Crystal, Space group, Functional, Result
trigonal Sc2Zr2Al4C7, "P-3m1, No. 164", r2SCAN, volume of the conventional unit cell 183.2 Å³; number of formula units Z 1; volume per atom 12.21 Å³
monoclinic Ni3Sn2Sb2, "C2/m, No. 12", LDA, unit cell volume (14 atoms) 242.2 Å³; volume per atom 17.30 Å³
hexagonal chromium diphosphide (CrP2), "P-6m2, No. 187", vdW-DF, unit cell volume 45.97 Å³; number of formula units Z 1
tetragonal Ti4CoC4, "P4/nmm, No. 129", PBEsol, unit cell volume (18 atoms) 181.4 Å³
AgVMoTeO8, P21/c, r2SCAN, unit-cell volume 692.2 Å³; number of formula units Z 4
monoclinic Ba15LaCu8O24, "C2, No. 5", r²SCAN+U, cell volume 1629 Å³; number of formula units Z 2
tetragonal Sn4Ge, "I4/m, No. 87", HSE06, unit cell volume 250.1 Å³; number of formula units Z 2; volume per atom 25.01 Å³
orthorhombic LiSi2P3, "Cmc2_1, No. 36", HSE06, unit cell volume 455.8 Å³; number of atoms in the cell 24; volume per atom 18.99 Å³
triclinic NaAuI6, "P-1, No. 2", r²SCAN+SOC, unit-cell volume 362.2 Å³; number of formula units Z 1
monoclinic calcium tetrafluoroborate (Ca(BF4)2), "C2/m, No. 12", r²SCAN+rVV10, volume of the unit cell (Z = 2) 231.0 Å³; volume per atom 10.50 Å³
Tl4(OH)Cl3, R3, vdW-DF-cx, unit-cell volume (hexagonal axes) 706.9 Å³; number of formula units Z 3
ilmenite-type calcium metaplumbate, -, HSE06, "unit-cell volume (hexagonal axes, 30 atoms) 430.5 Å³; volume per atom 14.35 Å³"